{"formula": "GaIn3PAs3 on −1%-strained Ga2AsSb (cation first)", "xc": "PBEsol", "barrier strain magnitude [%]": 1.69}